Formula & Symmetry & Theory & Result \\
\hline
B2 ScRh & Pm-3m & vdW-DF2 & unit cell volume 35.74 Å³; number of atoms in the cell 2 \\
LuIn7Se20 & Cm & r2SCAN+rVV10 & unit cell volume 1556 Å³; number of atoms in the cell 56; volume per atom 27.79 Å³ \\
MnCo2Pt5 & Fmm2 & PBEsol & unit cell volume (Z = 4) 443.5 Å³ \\
FeHg4Se5 & Cm & r2SCAN & unit cell volume (Z = 4) 1124 Å³; volume per atom 28.11 Å³ \\